- TaWMo2P4 (tantalum tungsten molybdenum phosphide) in No. 38: r2SCAN unit cell volume 236.4 Å³, number of atoms in the cell 16
- cubic CaTiO3 in Pm-3m: PBEsol unit cell volume (Z = 1) 56.81 Å³, volume per atom 11.36 Å³
- Sr2MnReO6 in Fm-3m: PBEsol (remark: doubtful) cell volume 472.3 Å³, number of atoms in the cell 40
- K2GaH5 (potassium gallium hydride) in No. 123: LDA unit cell volume (8 atoms) 110.2 Å³
- Tm-Au-In compound TmAuIn in No. 189: PBE volume of the unit cell 203.1 Å³, number of atoms in the cell 9
- InB3N3P in Amm2: GFN1-xTB (tight binding) unit cell volume 249.7 Å³, number of atoms in the cell 16
- germanium (Ge): Tersoff (force field) volume of the conventional unit cell 181.0 Å³, number of atoms in the cell 8, volume per atom 22.63 Å³
- (NH4)2Zn2P6O18·8H2O in No. 2: r2SCAN+rVV10 unit cell volume (60 atoms) 556.8 Å³
- perovskite cesium cadmium fluoride: r2SCAN volume of the conventional unit cell 90.37 Å³, number of formula units Z 1, volume per atom 18.07 Å³
- Mn-In compound Mn3In in No. 187: PET-OMat-S (machine-learned potential) cell volume V (Z = 1) 59.52 Å³
- SrCuTeO6 in No. 162: r2SCAN unit cell volume 253.6 Å³, number of formula units Z 2
- La4Ni2InGe4 in C2/m: r2SCAN cell volume 501.2 Å³, number of atoms in the cell 22
- lithium chloride (LiCl) in No. 186: PBEsol cell volume V (4 atoms) 80.48 Å³
- Bi4Ni2O9 (bismuth nickel oxide) in No. 14: r2SCAN cell volume (Z = 4) 775.8 Å³
- Hf-Ag compound HfAg5 in No. 123: HSEsol volume of the conventional unit cell (Z = 1) 105.5 Å³
- ordered Sn0.25Si0.375Ge0.375 in No. 8: PBEsol unit cell volume (16 atoms) 388.5 Å³